{"formula": "C4MoTaV2", "sg": "R3m", "xc": "PBEsol+DMFT", "Sommerfeld coefficient [mJ/(mol K²)]": 8.160}
{"formula": "NNiSiY", "sg": "P4/nmm", "xc": "PBEsol+DMFT", "Sommerfeld coefficient [mJ/(mol K²)]": 4.428}
{"formula": "Ru3Co", "sg": "P63/mmc", "case": "(10-10) surface, 9.1 Å film", "xc": "PBEsol+DMFT", "Sommerfeld coefficient [mJ/(mol K²)]": 26.616}
{"formula": "Cu2Pd5", "sg": "C2/m", "xc": "PBEsol+DMFT", "Sommerfeld coefficient [mJ/(mol K²)]": 20.531}
{"formula": "TiNiCo2", "sg": "P4/mmm", "case": "at 7.5 GPa", "xc": "PBEsol+DMFT", "Sommerfeld coefficient [mJ/(mol K²)]": 17.580}
{"formula": "GeNiRh", "sg": "F-43m", "xc": "PBEsol+DMFT", "Sommerfeld coefficient [mJ/(mol K²)]": 4.578}
{"formula": "GaHfNi2", "sg": "Fm-3m", "xc": "PBEsol+DMFT", "Sommerfeld coefficient [mJ/(mol K²)]": 8.016}
{"formula": "Ca2Ni3P", "sg": "R-3m", "xc": "PBEsol+DMFT", "Sommerfeld coefficient [mJ/(mol K²)]": 7.542}
{"formula": "ZrCo4P2", "sg": "P42/mnm", "case": "(001) surface, 5.2 Å film", "xc": "PBEsol+DMFT", "Sommerfeld coefficient [mJ/(mol K²)]": 50.792}
{"formula": "IrRhVZn", "sg": "Imm2", "xc": "PBEsol+DMFT", "Sommerfeld coefficient [mJ/(mol K²)]": 5.504}
{"formula": "CaRu2C2", "sg": "I4/mmm", "case": "(100) surface, 3.8 Å film", "xc": "PBEsol+DMFT", "Sommerfeld coefficient [mJ/(mol K²)]": 7.265}
{"formula": "Au3Ti", "sg": "Pm-3m", "xc": "PBEsol+DMFT", "Sommerfeld coefficient [mJ/(mol K²)]": 38.632}
{"formula": "AlCr", "sg": "Fd-3m", "case": "+3% biaxial strain in (110), no Poisson relaxation", "xc": "PBEsol+DMFT", "Sommerfeld coefficient [mJ/(mol K²)]": 1.292}
{"formula": "D019 Ti3In", "sg": "P63/mmc", "xc": "PBEsol+DMFT", "Sommerfeld coefficient [mJ/(mol K²)]": 12.044}
{"formula": "B4MoY", "sg": "P6/mmm", "xc": "PBEsol+DMFT", "Sommerfeld coefficient [mJ/(mol K²)]": 4.236}
{"formula": "CoFeGaSi", "sg": "F-43m", "xc": "PBEsol+DMFT", "Sommerfeld coefficient [mJ/(mol K²)]": 7.504}
{"formula": "Co2Pd3", "sg": "R-3m", "xc": "PBEsol+DMFT", "Sommerfeld coefficient [mJ/(mol K²)]": 114.45}
{"formula": "Nb3NiTa2", "sg": "R-3m", "xc": "PBEsol+DMFT", "Sommerfeld coefficient [mJ/(mol K²)]": 20.268}
{"formula": "LaNNiSn", "sg": "P4/nmm", "xc": "PBEsol+DMFT", "Sommerfeld coefficient [mJ/(mol K²)]": 5.284}
{"formula": "CoFeIr2", "sg": "Pmmn", "xc": "PBEsol+DMFT", "Sommerfeld coefficient [mJ/(mol K²)]": 34.404}
{"formula": "SrCo4RhP2", "sg": "Immm", "xc": "PBEsol+DMFT", "Sommerfeld coefficient [mJ/(mol K²)]": 27.232}
{"formula": "Hf2NbCN", "sg": "R3m", "xc": "PBEsol+DMFT", "Sommerfeld coefficient [mJ/(mol K²)]": 3.120}
{"formula": "AlRh7", "sg": "Fm-3m", "xc": "PBEsol+DMFT", "Sommerfeld coefficient [mJ/(mol K²)]": 22.536}
{"formula": "ordered MoBr3.5Cl0.5", "sg": "Cm", "xc": "PBEsol+DMFT", "Sommerfeld coefficient [mJ/(mol K²)]": 23.340}
{"formula": "STeV", "sg": "R-3m", "xc": "PBEsol+DMFT", "Sommerfeld coefficient [mJ/(mol K²)]": 24.423}
{"formula": "NbNiSi2", "sg": "P4/nmm", "xc": "PBEsol+DMFT", "Sommerfeld coefficient [mJ/(mol K²)]": 12.552}
{"formula": "iron distannide (FeSn2)", "sg": "I4/mcm", "case": "(001) biaxial strain, ε = -2.4%", "xc": "PBEsol+DMFT", "Sommerfeld coefficient [mJ/(mol K²)]": 34.08}
{"formula": "GeNi3", "sg": "I4/mmm", "xc": "PBEsol+DMFT", "Sommerfeld coefficient [mJ/(mol K²)]": 7.088}
{"formula": "AsNiZn", "sg": "Pmn21", "xc": "PBEsol+DMFT", "Sommerfeld coefficient [mJ/(mol K²)]": 4.002}
{"formula": "ordered Mo0.5W0.5Ge2", "sg": "Cmmm", "case": "(1,1) superlattice", "xc": "PBEsol+DMFT", "Sommerfeld coefficient [mJ/(mol K²)]": 1.590}
{"formula": "Co5Mn3", "sg": "Pmm2", "xc": "PBEsol+DMFT", "Sommerfeld coefficient [mJ/(mol K²)]": 42.976}
{"formula": "Cr2Hf3Ir2Ti", "sg": "I4mm", "xc": "PBEsol+DMFT", "Sommerfeld coefficient [mJ/(mol K²)]": 24.632}